First-principles data

According to r2SCAN+rVV10, magnesium telluride (R-3m) has an averaged Mg self-IFC of 79 N/m and an averaged Te self-IFC of 88 N/m.
At the DFT-r2SCAN level, Ba2SrUO6 (R-3) shows a band center of the strongest IR absorption of 511 cm-1, an intensity of the strongest infrared line of 3332 km/mol, a combined IR intensity of all vibrational modes of 7725 km/mol and a highest polar longitudinal optical phonon frequency of 644 cm-1.
According to DFT-r2SCAN, NbVPd4 (C2/m) has an electric field gradient (EFG) Vzz at niobium nuclei of 3.86 ×10²¹ V/m², a Nb-site field-gradient asymmetry parameter of 0.36, a magnitude of e²qQ/h at the Nb site of 29.9 MHz, a position of the highest-frequency peak in the niobium NQR spectrum of 4.92 MHz, an electric field gradient (EFG) Vzz at vanadium nuclei of 1.85 ×10²¹ V/m² and a V-site field-gradient asymmetry parameter of 0.76.
At the DFT-r2SCAN level, Ca2MgPt3Ge4 (P-4m2) shows an ε′(633 nm) of -7.7 and an imaginary relative permittivity (2nk) at 633 nm of 11.
According to DFT-PBEsol, Ni2TaAl (Fm-3m) has a formation energy from the elements of -0.5 eV/atom.
At the DFT-r2SCAN level, CoAlB4 (Cmmm) shows a shear modulus of 65 GPa and a modulus of elasticity in tension of 177 GPa.
At the DFT-HSE06 level, FrRbK2OBr2 (I4mm) shows a volume per atom of 36 A^3/atom.
According to r2SCAN+rVV10, La6P3TeSe2 (C2/m) has an electric field gradient (EFG) Vzz at tellurium nuclei of 0.98 ×10²¹ V/m², a Te-site field-gradient asymmetry parameter of 0.99, an electric field gradient (EFG) Vzz at selenium nuclei of -0.22 ×10²¹ V/m² and a Se-site field-gradient asymmetry parameter of 0.79.
At the DFT-r2SCAN level, La2NpN4 (Pbam) shows a shortest Np–N bond length of 2.02 Å and a shortest La–N bond length of 2.50 Å.
According to r2SCAN+rVV10, tetragonal Pd4S(100) on a M'-type GdTaO4(001) substrate (remark: this method failed a lab check: work of separation) has an ideal work of separation of 1.26 J/m^2.
According to GW (G₀W₀@r2SCAN), Sr2MgUO6 (P21/c) has a spectral weight of the quasiparticle peak at the VBM of 0.76 and a QP renormalization factor Z_CBM of 0.72.
According to PET-MAD-S 1.6 (machine-learned potential), PdSn3Bi3 (I4mm) (remark: without LO-TO splitting) has a highest phonon wavenumber at q = 0 (without LO–TO splitting) of 120 cm-1.
At the DFT-PBEsol level, Mg4Zn2GeO8 (I4/mmm) shows a volume per atom of 10 A^3/atom.
According to MS1, CaCdAgIn (F-43m) has a density of states within about 0.2 eV of the Fermi energy of 0.312 states/eV per atom and a Fermi-surface average of vF of 9.553 10⁵ m/s.
According to rev-vdW-DF2, sulfur (P21/c) (+2% biaxial strain in the (010) plane, other dimensions held) has an E(ε) − E(0) of 0.563 meV/atom and an average in-plane stress (tensile positive) of 0.464 GPa.
At the HSE06 + spin-orbit coupling level, Ca6Ge2NF (Fm-3m) shows an intrinsic electrical conductivity divided by the relaxation time at 300 K of 4.5e-06 ×10¹⁸ per Ω m s, an intrinsic electrical conductivity divided by the relaxation time at 600 K of 0.0081 ×10¹⁸ per Ω m s and an intrinsic electrical conductivity divided by the relaxation time at 900 K of 0.13 ×10¹⁸ per Ω m s.
Measurements on NaLi2PO4 (Pnma) find a refractive index of 1.541 (nalipoite, single crystal, at 589 nm, greatest principal value). At the r2SCAN shifted to the HSE06 gap level, nalipoite (NaLi2PO4) shows a refractive index n (λ → ∞) of 1.54, an ε∞ of 2.38, an index of refraction at 589 nm of 1.55, an optical birefringence (λ → ∞) of 0.004, a birefringence Δn at 589 nm of 0.004 and an Abbe's number of 82.
At the DFT-r2SCAN level, La2YThN4 (R-3m) shows a shear modulus of 81 GPa and a modulus of elasticity in tension of 206 GPa.
According to a hydrogen-like model (on r2SCAN+rVV10's band mass), P on S's site in ZnIn4P4S (R3m) (remark: a hydrogen-like estimate) has a defect acceptor level above the valence band edge of 0.05 eV and a distance of the deepest charge transition level from the closer band edge of 0.05 eV.
According to DFT-HSE06, SrMg3Cl8 (R-3m) has a calculated lowest direct bandgap of 6.49 eV and a calculated energy gap including spin-orbit interaction of 6.45 eV.
According to DFT-PBEsol, MnPd8 (I4/mmm) (spins ferromagnetic) has a formation energy from the elements of -0.1 eV/atom.
At the HSE06 + spin-orbit coupling level, electrons in In2P2O7 (P21/c) shows a maximum S²σ/τ at 300 K of 7.3 ×10¹⁰ W/(m K² s), a maximum S²σ/τ at 600 K of 16 ×10¹⁰ W/(m K² s) and a maximum S²σ/τ at 900 K of 19 ×10¹⁰ W/(m K² s).
According to r2SCAN + spin-orbit coupling, n-type conduction in cubic zinc nitride (remark: The undoped crystal's own electrons and holes change the coefficient by 10 μV/K or more up to 10¹⁸ per cm³ at 600 K and up to 10¹⁹ at 900 K, and the second set's often at heavier doping and lower temperature too. Those values hang on the gap, and on giving electrons and holes the same relaxation time. r2SCAN usually makes a gap too narrow. HSE06 gives these bands a gap of 0.93 eV) has a maximum S²σ/τ at 300 K of 0.55 ×10¹⁰ W/(m K² s), a maximum S²σ/τ at 600 K of 2.0 ×10¹⁰ W/(m K² s) and a maximum S²σ/τ at 900 K of 4.3 ×10¹⁰ W/(m K² s).
At the RPA@r2SCAN level, SrAgO2 (P4/mmm) (remark: doubtful: it includes the strain energy of another functional's geometry) shows a formation energy from the elements of -1.6 eV/atom.
At the DFT-r2SCAN level, Ta3Ru2Pt (Cmmm) shows a D(EF) with spin-orbit interaction of 0.80 per eV per atom and a binding energy per atom relative to free atoms (SOC included) of 7.07 eV/atom.
According to DFT-r2SCAN, TaRhNi4 (F-43m) (-0.75% biaxial strain in the (001) plane) has a lowest optical phonon frequency at Γ (imaginary shown as negative) of 120.9 cm-1.
According to r2SCAN+rVV10, RbNaAg2Br4 (I222) has a me*[100] of 0.42 m₀, a me* along b of 0.49 m₀ and a me* along c of 0.82 m₀.
According to r2SCAN+rVV10, NbVCTe2 (P3m1) (remark: metallic, and in good metals electrons carry most of the heat) has a K/G of 1.49, a speed of sound (longitudinal) of 3.99 km s⁻¹, a shear sound velocity of 2.38 km s⁻¹, an average acoustic velocity of 2.63 km s⁻¹, a Debye temperature of 296 K and a lower limit of lattice thermal conductivity of 0.69 W/(m K).
At the r2SCAN+rVV10 level, Tl2In3Br5 (C2/m) shows a formation energy from the elements of -0.8 eV/atom.
At the DFT-r2SCAN level, NaBaSc(BO3)2 (R-3) shows a mean Na Bader volume of 9.3 Å^3, a mean Ba Bader volume of 23.3 Å^3, a mean Sc Bader volume of 8.3 Å^3, a mean B Bader volume of 1.6 Å^3 and a mean O Bader volume of 15.6 Å^3.
At the HSE06 + spin-orbit coupling level, the interface of MgSTe (Te fraction 0.125) with InGaAs (In fraction 0.25) (substrate: GaAs(110)) shows a ΔEv (MgS0.875Te0.125 relative to In0.25Ga0.75As) of -1.770 eV, a calculated bandgap of MgS0.875Te0.125 of 3.440 eV and a calculated bandgap of In0.25Ga0.75As of 0.976 eV.
At the OFR2 level, TaWMo2Ru2Pt2 (Cmmm) shows a density of states within about 0.4 eV of the Fermi energy of 0.664 states/eV per atom.